Simulation summary

We ran r2SCAN on Sr2ZrGeS5 (Cmc21, #36) and found that its calculated band gap is 0.43 eV.
We ran r2SCAN+rVV10 on Y5BiTe4 (I4/mmm, #139) and found that its calculated band gap is 0.00 eV.
We ran rMGGAC on CdSiP2 (I-42d) (-1.5% biaxial strain in the (001) plane, other dimensions held) and found that its calculated band gap is 1.94 eV. When unstrained CdSiP2 (I-42d) is measured, the band gap is 2.2 eV.
When MgV2O5 (Cmcm, #63) is calculated with GW (G0W0@r2SCAN), the calculated band gap is 3.15 eV.
When CaAgF5 (P-1, #2) is calculated with HSE06, the calculated band gap is 2.17 eV.
When calcite-type CoCO3 is calculated with LDA, the calculated band gap is 0.00 eV.
We ran LDA on ordered Ba0.75Ca0.25 (P-6m2, #187) and found that its calculated band gap is 0.00 eV.
We ran r2SCANh on orpiment (As2S3) (P21/c) and found that its calculated band gap is 2.97 eV. When it is measured, the band gap is 2.5 eV (monoclinic).